| crystal | symmetry | case | theory | remark | result |
|---|---|---|---|---|---|
| Ca2LaNbO6 | No. 146 | lanthanum-site zirconium (Zr(La)), growth conditions giving the lowest defect formation energy | r²SCAN with HSE06 band edges | further charges may be stable | formation energy with Fermi level at valence band top (charge +1) -3.63 eV |
| Ti5Sn3 | P63/mcm | - | TPSS | - | density of states within about 0.4 eV of the Fermi level 0.928 states/eV per atom |
| ZnGaSnSb3 | No. 21 | - | r²SCAN+rVV10 | - | density 5.68 g/cm³; energy above competing phases 5 meV/atom; cohesive energy 2.88 eV/atom |
| BaYGe4N7 | No. 186 | - | r2SCAN | - | mean on site force constant (Ba) 79 N/m; mean on site force constant (Y) 224 N/m; mean on site force constant (Ge) 429 N/m; mean on site force constant (N) 282 N/m |
| nitrous oxide (N2O) | No. 62 | - | r²SCAN+rVV10 | - | electron mass (along c) 1.4 m_e; electron mass (along b) 2.0 m_e; electron mass (along a) 4.5 m_e |
| ThPd6Hg | P4/mmm | - | r2SCAN | - | reflectance (450 nm) 55 %; reflectance (550 nm) 50 %; reflectance (633 nm) 46 %; reflectance (650 nm) 45 % |
| Ca5Bi2O2 | P4/mmm | - | HSE06 | - | calculated band gap 1.32 eV |
| Ba3Sr13 | No. 38 | - | r2SCAN | - | cohesive energy 1.83 eV/atom; density 2.81 g/cm³ |